Calculated properties

HfZrO4 (P-1) / r²SCAN / cell volume V 140.0 Å³ / number of atoms in the cell 12 / volume per atom 11.67 Å³
FeRhF6 (R-3) / r2SCAN+U / cell volume V (hexagonal axes) 290.6 Å³ / number of formula units Z 3 / volume per atom 12.11 Å³